Calculated properties

With r2SCAN+rVV10, we obtain for C₈H₁₂Br₂Se (C2/c) an energy above hull of 82 meV/atom, a cohesive energy of 4.25 eV/atom and a density of 2.40 g/cm³.

With r2SCAN+rVV10, we obtain for C12H10CrO3S (P21) an energy above hull of 277 meV/atom, a cohesive energy of 5.08 eV/atom and a density of 1.68 g/cm³.

Calculations on NaCsSe (P4/nmm) with r2SCAN+rVV10 yield an energy above hull of 0.0 meV/atom, a cohesive energy of 2.88 eV/atom and a density of 3.96 g/cm³.

Calculations on TiHfON₂ (I4mm) with r2SCAN yield an energy above hull of 116 meV/atom, a cohesive energy of 6.97 eV/atom, a density of 5.73 g/cm³ and a formation energy with spin-orbit coupling of -2.273 eV/atom.

Calculations on CdPbBaBr₆ (P3̄1c) with r2SCAN+rVV10 yield an energy above hull of 71 meV/atom, a cohesive energy of 3.21 eV/atom, a density of 4.78 g/cm³ and a formation energy with spin-orbit coupling of -1.447 eV/atom.

Calculations on BaGeSi₃O₉ (P6̄c2) with r2SCAN yield an energy above hull of 0.0 meV/atom, a cohesive energy of 6.12 eV/atom and a density of 4.03 g/cm³.

Calculations on PmSeO₃F (P2₁/m) with r2SCAN (remark: 4f levels left out) yield an energy above hull of 37 meV/atom and a density of 4.44 g/cm³.

Calculations on CeCa₂F₈ (C2/m) with r2SCAN yield an energy above hull of 28 meV/atom, a cohesive energy of 5.48 eV/atom and a density of 4.49 g/cm³.

With r2SCAN+rVV10, we obtain for C6H5ClN2O (P21/c) an energy above hull of 268 meV/atom, a cohesive energy of 4.98 eV/atom and a density of 1.65 g/cm³.

Calculations on SnTi₄O₁₀ (P1̄) with r2SCAN yield an energy above hull of 30 meV/atom, a cohesive energy of 6.36 eV/atom, a density of 4.83 g/cm³ and a formation energy with spin-orbit coupling of -3.003 eV/atom.

Calculations on RbGeCl2F (P21/m) with r2SCAN+rVV10 yield an energy above hull of 71 meV/atom, a cohesive energy of 3.57 eV/atom and a density of 2.83 g/cm³.

With r2SCAN+rVV10, we obtain for C₂O₂Cl₂ (Pbca) an energy above hull of 167 meV/atom, a cohesive energy of 4.62 eV/atom and a density of 2.02 g/cm³.

With r2SCAN+rVV10, we obtain for AuCuF₅ (C2/c) an energy above hull of 59 meV/atom, a cohesive energy of 3.19 eV/atom, a density of 6.48 g/cm³ and a formation energy with spin-orbit coupling of -1.440 eV/atom.

With r2SCAN, we obtain for AgCuHgGeS4 (I-4) an energy above hull of 6 meV/atom, a cohesive energy of 3.20 eV/atom, a density of 5.55 g/cm³ and a formation energy with spin-orbit coupling of -0.334 eV/atom.

With r2SCAN, we obtain for CuLi₃Se₂ (Ibam) an energy above hull of 38 meV/atom, a cohesive energy of 3.35 eV/atom and a density of 3.61 g/cm³.

Calculations on Nb₂Ba₅O₁₀ (Cmc2₁) with r2SCAN yield an energy above hull of 17 meV/atom, a cohesive energy of 6.12 eV/atom and a density of 5.88 g/cm³.

With r2SCAN, we obtain for RbKNaF4 (Cmc21) an energy above hull of 77 meV/atom, a cohesive energy of 3.36 eV/atom and a density of 2.94 g/cm³.

Calculations on UCrSe₄ (P2/m) with r2SCAN+rVV10 yield an energy above hull of 50 meV/atom, a cohesive energy of 4.51 eV/atom, a density of 6.57 g/cm³ and a formation energy with spin-orbit coupling of -1.103 eV/atom.

With r2SCAN, we obtain for NpBaCsO₄ (I4mm) an energy above hull of 22 meV/atom, a cohesive energy of 5.60 eV/atom, a density of 6.91 g/cm³ and a formation energy with spin-orbit coupling of -2.989 eV/atom.

With r2SCAN+U, we obtain for V₂Mn₃Si₃O₁₂ (P1̄) an energy above hull of 14 meV/atom and a density of 4.34 g/cm³.

With r2SCAN+U, we obtain for CrSbF4 (Pmn21) an energy above hull of 292 meV/atom, a density of 4.08 g/cm³ and a formation energy with spin-orbit coupling of -2.289 eV/atom.

With r2SCAN+rVV10, we obtain for CsAgBaCl4 (P21/m) an energy above hull of 54 meV/atom, a cohesive energy of 3.74 eV/atom and a density of 3.92 g/cm³.

With r2SCAN, we obtain for Al₂SrO₄ (Ama2) an energy above hull of 15 meV/atom, a cohesive energy of 6.21 eV/atom and a density of 3.54 g/cm³.

Calculations on WHfK₂O₆ (Fm3̄m) with r2SCAN yield an energy above hull of 12 meV/atom, a cohesive energy of 6.10 eV/atom, a density of 6.89 g/cm³ and a formation energy with spin-orbit coupling of -2.782 eV/atom.